Computed values

Q: What does rSCAN give for tetragonal CSi₃ [P4̄m2]?
A: The unit cell volume is 58.79 Å³ and the number of formula units Z is 1.

Q: What does MACE-MPA-0 (machine-learned potential) give for Ti6MoCu [Cmmm]?
A: The unit cell volume (16 atoms) is 257.8 Å³.

Task: estimate the PBEsol result for Ca2SiTe4 [I-42m].
Answer: unit cell volume 545.2 Å³, number of atoms in the cell 14 and volume per atom 38.94 Å³

Task: estimate the r²SCAN+rVV10 result for monoclinic TlCuMnTe₂Se [P2₁/m].
Answer: unit cell volume (12 atoms) 299.4 Å³

Q: What does SCAN give for orthorhombic Pt₂AgZn [Pmmm]?
A: The unit cell volume is 59.52 Å³ and the number of formula units Z is 1.

Q: What does r2SCAN give for kingstonite (Rh₃S₄)?
A: The unit cell volume is 671.2 Å³, the number of formula units Z is 6 and the volume per atom is 15.98 Å³.

Q: What does PBEsol give for ZnIn2 [I4/mcm]?
A: The unit cell volume is 259.5 Å³ and the number of formula units Z is 4.

Q: What does PBE give for ZnGa2PbO6 [P-6m2]?
A: The unit cell volume is 125.0 Å³ and the number of atoms in the cell is 10.

Q: What does PBEsol give for ZrS2 [Pmmn]?
A: The unit cell volume is 107.8 Å³, the number of atoms in the cell is 6 and the volume per atom is 17.97 Å³.

Q: What does PBEsol give for hexagonal MoV₂B₆ [P6/mmm]?
A: The unit cell volume (Z = 1) is 72.05 Å³.

Q: What does PET-OMAD-S (machine-learned potential) give for orthorhombic TiW₂NbO₈ [Cmm2]?
A: The unit cell volume (Z = 2) is 265.8 Å³.

Q: What does PBE+D3(BJ) give for monoclinic WMo₃S₈ [Cm]?
A: The unit cell volume is 413.3 Å³ and the number of atoms in the cell is 24.